Simulation summary

When CsCl-type CuTi is calculated with DFT (PBEsol), the unit cell volume is 28.19 Å³, the number of formula units Z is 1 and the volume per atom is 14.10 Å³.

When chalcopyrite zinc germanium dinitride is calculated with DFT (r2SCAN), the unit cell volume is 181.8 Å³, the number of atoms in the cell is 16 and the volume per atom is 11.36 Å³.

We ran SevenNet-0 (machine-learned potential) on Co2Pd3Ni4 (#12) and found that its unit cell volume (18 atoms) is 224.0 Å³.

We ran r²SCAN+rVV10 on La2Bi (#139) and found that its unit cell volume is 407.4 Å³, its number of formula units Z is 4 and its volume per atom is 33.95 Å³.

When LaPd (#63) is calculated with hybrid DFT (HSE06), the unit cell volume (8 atoms) is 206.2 Å³.

When Ca15LaHf15AsO48 (#1) is calculated with DFT (r2SCAN), the unit cell volume (Z = 1) is 1026 Å³ and the volume per atom is 12.82 Å³.

When Pb2TiHfO6 (#38) is calculated with PW91, the unit cell volume (20 atoms) is 275.6 Å³.

We ran DFT-LDA on GeTiO4 (#31) and found that its unit cell volume (Z = 2) is 115.0 Å³.